DFT results

When TiVO4 [Cmmm] is calculated with PET-OMat-S (machine-learned potential), the unit-cell volume is 126.1 Å³ and the number of formula units Z is 2.

When Ag2InBSe4 [I-4] is calculated with PBEsol, the volume of the conventional unit cell (16 atoms) is 365.2 Å³.

When NaBaTiBiO6 [F-43m] is calculated with MACE-MPA-0 (machine-learned potential), the conventional cell volume is 555.1 Å³ and the number of atoms in the cell is 40.

We ran r²SCAN on Gd1 H6 Na1 Rh1 [No. 216] and found that its conventional cell volume is 353.2 Å³, its number of formula units Z is 4 and its volume per atom is 9.810 Å³.

We ran PBEsol on As6 In7 N1 [No. 160] and found that its conventional cell volume (hexagonal axes, Z = 3) is 1103 Å³.

We ran PBEsol on AlGaP2O8 [C2] and found that its unit cell volume (24 atoms) is 352.4 Å³.

When CsCl-type thallium(I) bromide [No. 221] is calculated with r²SCAN, the cell volume V (2 atoms) is 63.84 Å³ and the volume per atom is 31.92 Å³.

We ran PBEsol on Cu1 Ir3 Y4 [No. 123] and found that its conventional cell volume is 156.9 Å³, its number of atoms in the cell is 8 and its volume per atom is 19.62 Å³.

When As2O3 [Fdd2] is calculated with PBEsol, the unit cell volume (40 atoms) is 709.9 Å³ and the volume per atom is 17.75 Å³.

We ran r²SCAN on SrYRh4 [F-43m] and found that its unit cell volume (24 atoms) is 436.6 Å³.

When ZnO [F-43m] is calculated with r²SCAN, the unit cell volume (Z = 4) is 94.96 Å³ and the volume per atom is 11.87 Å³.

When Br6 Os1 Tl2 [No. 225] is calculated with PBEsol, the volume of the unit cell (Z = 4) is 1029 Å³.

We ran HSE06 on Li1 S1 Sb1 Se1 [No. 9] and found that its unit cell volume (16 atoms) is 386.6 Å³.

When Ag5 Y1 [No. 216] is calculated with PBEsol, the volume of the conventional unit cell (Z = 4) is 451.2 Å³.

We ran HISS on Al2 As1 In3 Sb4 [No. 160] and found that its unit-cell volume (hexagonal axes) is 924.2 Å³, its number of formula units Z is 3 and its volume per atom is 30.81 Å³.

When SrCaSc2P2O2 [Pm] is calculated with r²SCAN, the unit cell volume is 181.1 Å³ and the number of formula units Z is 1.